Compound & Symmetry & System & Method & Remark & Result \\
\hline
ScTiN & #62 & - & DFT-r2SCAN & - & rigidity modulus 47.5 GPa; Young's modulus 127 GPa; Poisson's ratio 0.34; mass per unit volume 4.15 g/cm³; B 128 GPa; universal anisotropy index A^U 15 \\
ZrAuGa₂ & #123 & (111) surface plane & DFT-PBEsol & - & electron work function 4.26 eV \\
C₁₈H₁₀FeN₆Pd & #58 & - & r2SCAN+rVV10 & - & ΔEf 0.20 eV/atom \\
Cs2HAuCl6 & I4/mmm & - & PET-OMat-S (machine-learned potential) & without LO-TO splitting & highest phonon wavenumber at q = 0 (without LO–TO splitting) 798 cm^-1 \\
Ge₂Si₃ & #194 & - & PET-OMat-S (machine-learned potential) & - & atomic volume 19.0 Å^3/atom \\
La₃Au₃BiSbPH₃ & #146 & - & HSEsol & - & bulk modulus B0 83 GPa \\
α-gallium nitride & - & interstitial F atom complexed with Ga-site In & DFT-HSE06 & In_Ga–F_i can rearrange into a lower defect & metastable acceptor ionization energy (-/0) 0.55 eV; metastable (-/0) charge transition level below the CBM 2.64 eV \\
La₄AuGaN & #63 & - & DFT-r2SCAN & - & position of the reflectivity dip 520 nm; reflectance at the local minimum of the reflection spectrum 47 % \\